DFT results

Calculations on ZnH₂O₂ (space group P3̄m1) with r2SCAN+D3(BJ) yield a volume of the unit cell (5 atoms) of 39.41 Å³ and a volume per atom of 7.881 Å³.
With PET-OMAD-S (machine-learned potential), we obtain for strontium mercury arsenide (SrHg₂As₂) (space group P3̄m1) a volume of the unit cell of 126.6 Å³ and a number of formula units Z of 1.
Calculations on PtPd (space group P-6m2) with AM05 yield a volume of the unit cell of 29.45 Å³ and a number of atoms in the cell of 2.
With PET-OMat-S (machine-learned potential), we obtain for ordered PbS₀.₂₅Se₀.₇₅ (space group P4/mmm) a volume of the unit cell (8 atoms) of 234.5 Å³.
With HSE06, we obtain for BaAl2S4 (space group P4/nbm) a volume of the unit cell (14 atoms) of 359.8 Å³ and a volume per atom of 25.70 Å³.
Calculations on rubidium lithium manganese selenide (RbLiMnSe₂) (space group I4̄m2) with r2SCAN+rVV10 yield a volume of the unit cell (10 atoms) of 246.7 Å³.
With HSE06, we obtain for strontium indium oxide (SrIn₂O₄) (space group P2₁) a volume of the unit cell (28 atoms) of 432.9 Å³.
Calculations on ThSi2-type BaGe₂ (space group I4₁/amd) with MACE-MPA-0 (machine-learned potential) yield a volume of the unit cell of 346.4 Å³ and a number of formula units Z of 4.
With PBEsol, we obtain for magnesium cadmium oxide (Mg₂CdO₃) (space group P3̄m1) a volume of the unit cell (Z = 1) of 63.42 Å³ and a volume per atom of 10.57 Å³.
Calculations on lanthanum nickel oxide (La₂Ni₂O₅) (space group P4₂/m) with r2SCAN+U yield a volume of the unit cell of 236.9 Å³, a number of atoms in the cell of 18 and a volume per atom of 13.16 Å³.
With SCC-DFTB (tight binding), we obtain for 4H-Ag (space group P6₃/mmc) a volume of the unit cell of 77.11 Å³ and a number of atoms in the cell of 4.
With r2SCAN, we obtain for Bi2CuO4 (space group P4/ncc) a volume of the unit cell (Z = 4) of 422.2 Å³ and a volume per atom of 15.08 Å³.